| compound | symmetry | case | method | remark | result |
|---|---|---|---|---|---|
| Mg₂Cd₃Se₂Te₃ | Cm | (010)-oriented surface, 6.7 Å thick film | DFT-r2SCAN | - | E_vac − E_VBM 5.78 eV |
| α-VO(SO₄) | P4/n | temp. 300 K | r²SCAN+U+rVV10 | - | ω at 50% κ_ph accumulation 98 1/cm; ω at 90% κ_ph accumulation 228 1/cm |
| Ni3Rh3S8 | R-3m | - | DFT-r2SCAN | - | N(E_F) 0.50 per eV per atom |
| cubic pyrochlore Ca₂Ta₂O₇ | - | under uniaxial strain of -4.5% in the [111] direction | DFT-HSE06 | - | computed band gap E_g 3.68 eV |
| α-quartz SiO₂ | P3₂21 | Liᵢ diffusion, q=+1 | DFT-HSE06 | - | ΔE_m ([0 0 1] direction) 0.15 eV |
| AgIn₃P₂Se₂ | P4̄m2 | Ag monovacancy | DFT-HSE06 | - | (0/1-) acceptor level above the valence band 0.07 eV; (0/1-) acceptor level below the conduction band 0.88 eV |
| ZrSeTe | F4̄3m | - | DFT (LDA) | - | mean atomic volume 26.9 Å³/atom |
| Si₃Te₂Se | P3̄m1 | (0001)-oriented surface | r²SCAN+rVV10 | - | surface energy γ 0.42 J/m^2 |
| RaLa₂ZnS₅ | I4/mcm | - | r²SCAN+rVV10 | - | computed SOC-corrected minimum direct gap 1.86 eV |
| In3AlN4 | P3m1 | Pb substituting for In (site 1 of 6), 1 in 18 | r²SCAN+rVV10 | - | energy of substitution 2.16 eV |
| FeZr₂F₁₁ | Ibam | - | r²SCAN+U shifted to the HSE06 gap | - | RI (long-wavelength limit) 1.55; ε_∞ 2.41; optical constant n at 589 nm 1.57; double refraction at long wavelengths 0.030; refractive-index anisotropy at 589 nm 0.033; Abbe coefficient 50 |
| Cd₂Mg₂S₃Se | Pmm2 | - | DFT-HSE06 | - | computed min. direct gap 2.755 eV |
| Li2Ba2AsP | P-6m2 | - | r²SCAN+rVV10 shifted to the HSE06 gap | - | ordinary index n_o at 589 nm (E ⊥ c) 3.46; n (E ∥ c, λ = 589 nm) 3.49 |
| SnP₃O₉ | P312 | holes | HSE06+SOC | The holes are so heavy that they may hop rather than move in bands, which the calculation assumes | thermoelectric power at 900 K and a carrier density of 1e+18 cm⁻³ 730 μV/K; thermoelectric power at 900 K and a carrier density of 1e+19 cm⁻³ 531 μV/K; thermoelectric power at 900 K and a carrier density of 1e+20 cm⁻³ 331 μV/K; thermoelectric power at 900 K and a carrier density of 1e+21 cm⁻³ 114 μV/K |
| CaRh₄Zn₈ | I4/mmm | - | DFT-r2SCAN | - | calcium electric field gradient (V_zz) 2.35 ×10²¹ V/m²; η of the EFG at Ca 0.00; magnitude of the Ca quadrupole coupling constant 2.31 MHz; max. NQR freq. (Ca) 0.496 MHz; rhodium electric field gradient (V_zz) -12.3 ×10²¹ V/m²; η of the EFG at Rh 0.18 |
| Cr₂VI₆ | C2/m | - | r²SCAN+U+rVV10 | - | spin splitting between the valence band edges 1.35 eV; absolute difference between majority- and minority-spin CBM energies 1.79 eV |